Li3Zn2SbO6 in C2/m, no. 12, (131)-oriented surface
functional: r²SCAN
surface energy: 0.93 J m-2

Sr3Te2Se in Immm, no. 71
functional: r²SCAN+rVV10
Se rms displacement from equilibrium along a, ⟨u_a²⟩^(1/2), at 298 K: 0.099 Å
rms displacement of Se along the b axis at 298 K: 0.112 Å
rms displacement of Se along c at 298 K: 0.102 Å

TiCr5Ga2 in P-4m2, no. 115
functional: GGA-PBEsol
cell volume per atom: 12.2 A^3/atom

Li3BiBr6 in C2
functional: r²SCAN+rVV10
6s-projected electron count per Bi site in the occupied bands: 2.0
VBM-referenced center of mass of the occupied Bi 6s partial DOS: -9.29 eV
6p-projected electron count per Bi site in the occupied bands: 2.0
4p-projected electron count per Br site in the occupied bands: 5.5
VBM-referenced center of mass of the occupied Br 4p partial DOS: -1.62 eV

Ti2MnRh2CuAl2 in P-4m2, no. 115
functional: r²SCAN
single-crystal elastic constant C11: 337 GPa
single-crystal elastic constant C12: 107 GPa
single-crystal elastic constant C13: 139 GPa
single-crystal elastic constant C33: 291 GPa
single-crystal elastic constant C44: 115 GPa
single-crystal elastic constant C66: 88.9 GPa

Sn5Ge2Si3 in Imm2, no. 44, biaxially strained by -0.8% in the (100) plane
functional: SCAN
calculated band gap: 0.00 eV

K4NpPu3S8 in R-3m, no. 166
functional: r²SCAN+rVV10
spin splitting between the valence band edges: 2.01 eV
spin splitting between the conduction band edges: 0.88 eV

Rh (111) on a CaO (110) substrate
functional: r²SCAN+rVV10
remark: this method failed a lab check: a work of adhesion's change between two substrates
W_sep: 1.81 J m-2
work of adhesion (capped at twice the metal surface energy): 1.81 J m-2
wetting angle θ: 109 °

CrSBr (001) (Pmmn)/Si2N2O (110) (Cmc21) heterojunction
functional: r²SCAN+rVV10 with HSE06 band edges
valence band offset ΔEv (positive if lower in Si2N2O): -0.0182 eV
conduction band offset ΔEc (positive if lower in Si2N2O): -4.94 eV

Hg3CdTe4 in Pmn21, no. 31, conduction electrons
functional: r²SCAN + SOC
remark: The undoped crystal's own electrons and holes change the coefficient by 10 μV/K or more up to 10¹⁸ per cm³ at 300 K, up to 10¹⁸ at 600 K and up to 10¹⁹ at 900 K, and the second set's often at heavier doping and lower temperature too. Those values hang on the gap, and on giving electrons and holes the same relaxation time. r2SCAN can close a real gap
Seebeck coefficient at 900 K and a carrier concentration of 1e+18 cm⁻³: -74 uV/K
Seebeck coefficient at 900 K and a carrier concentration of 1e+19 cm⁻³: -92 uV/K

Sc5AuAl4 in P4/mmm
functional: r²SCAN
ρλ along the worst axis: 72.3 ×10⁻¹⁶ Ω m²

Li3PdIn2O6 in C2/m
functional: r²SCAN
calculated band gap: 0.60 eV